Simulation summary

GaSbSeTe2 (Cm) by vdW-DF3-opt1 → density of states within about 0.4 eV of the Fermi energy 0.265 states/eV per atom
AlIr2Pt3 (Cmmm) by optB88-vdW → density of states within about 0.4 eV of the Fermi energy 1.016 states/eV per atom
Pt2BiSb (P-6m2), neutral Pt vacancy, 32-atom cell by r²SCAN+SOC → density of states within about 0.4 eV of the Fermi energy 0.478 states/eV per atom
BiPb2Pd10Sb (I4/mmm) by DFT-PBEsol → density of states within about 0.4 eV of the Fermi energy 0.377 states/eV per atom, excess enthalpy over a mechanical mixture of P4/mmm Pd5PbSb and P4/mmm Pd5PbBi 6.200 meV per atom